Calculated properties

compound & symmetry & theory & unit cell volume (hexagonal axes) [Å³] & number of atoms in the cell \\
\hline
Ni$_3$Pt & R$\bar{3}$m & EAM (force field) & 141.5 & 12 \\